Calculated properties

glassy Se-Te-Sb-Ge (24 at.% Te, 23 at.% Sb and 7 at.% Ge, balance Se) | r²SCAN+rVV10 (remark: a learned potential made the glass) | harmonic vibrational heat capacity per unit mass at 100 K: 0.193 J g⁻¹ K⁻¹ | harmonic vibrational heat capacity per unit mass at 150 K: 0.219 J g⁻¹ K⁻¹ | harmonic vibrational heat capacity per unit mass at 200 K: 0.231 J g⁻¹ K⁻¹ | harmonic vibrational heat capacity per unit mass at 250 K: 0.237 J g⁻¹ K⁻¹ | harmonic vibrational heat capacity per unit mass at 300 K: 0.241 J g⁻¹ K⁻¹ | harmonic vibrational heat capacity per unit mass at 400 K: 0.244 J g⁻¹ K⁻¹